Computed values

[PET-OMat-S (machine-learned potential)] Fe2Zn2OSe3 [C222] (remark: doubtful: the cell isn't fully relaxed): cell volume V (Z = 2) = 313.1 Å³
[MACE-MPA-0 (machine-learned potential)] MgCdZn2O4 [Pm]: cell volume V = 112.5 Å³, number of formula units Z = 1
[PBE] rock-salt InN: cell volume V (8 atoms) = 103.8 Å³
[LDA] Co2Zn2Ge [P-3m1]: cell volume V = 63.99 Å³, number of formula units Z = 1
[r²SCAN] GdBiO3 [Pnma]: cell volume V (Z = 4) = 311.6 Å³
[HSEsol] KCu2NbS4 [P-42m]: cell volume V = 222.1 Å³, number of atoms in the cell = 8
[r2SCAN+rVV10] C12H17AlK4O18 [P-1]: cell volume V (52 atoms) = 520.0 Å³
[PBEsol] ZrSi3C2Ge2 [R3m]: cell volume V (hexagonal axes) = 356.5 Å³, number of atoms in the cell = 24
[PET-OMAD-S (machine-learned potential)] CaMgTe4 [P21/c]: cell volume V (Z = 2) = 376.9 Å³
[r²SCAN] ThHg2 [P63/mmc]: cell volume V = 155.2 Å³, number of atoms in the cell = 6, volume per atom = 25.86 Å³
[SevenNet-0 (machine-learned potential)] Co3Pd [Imm2]: cell volume V (Z = 2) = 97.80 Å³
[r2SCAN+D3(BJ)-ATM] pyrite-type MgO2: cell volume V (12 atoms) = 112.0 Å³
[HSE06] NaLaGe [Pnma]: cell volume V = 327.8 Å³, number of formula units Z = 4
[r2SCAN+D3(BJ)] BiTeF [P63mc]: cell volume V (6 atoms) = 161.2 Å³
[PBE] t-BaSnF4: cell volume V = 230.2 Å³, number of formula units Z = 2, volume per atom = 19.18 Å³
[SevenNet-0 (machine-learned potential)] Li3AgCl4 [I-42m]: cell volume V (16 atoms) = 365.1 Å³
[TPSS] AgAl3 [Pm-3m]: cell volume V (Z = 1) = 66.21 Å³
[PBE] V6PtSi [Pm-3]: cell volume V = 107.8 Å³, number of formula units Z = 1, volume per atom = 13.48 Å³
[PBEsol] hcp Ti: cell volume V = 33.46 Å³, number of atoms in the cell = 2, volume per atom = 16.73 Å³
[r2SCAN+U+rVV10] Cr5(PO4)4 [P-1]: cell volume V = 294.2 Å³, number of formula units Z = 1, volume per atom = 11.77 Å³
[PBEsol] Ni2Ge [P63/mmc]: cell volume V (Z = 2) = 68.49 Å³, volume per atom = 11.41 Å³
[HSE06] WCuAl [P3112]: cell volume V = 129.2 Å³, number of atoms in the cell = 9
[r²SCAN] Co2HfSi [Fm-3m]: cell volume V = 207.4 Å³, number of formula units Z = 4
[r²SCAN] La3Cu2In3 [P-62m]: cell volume V (8 atoms) = 209.8 Å³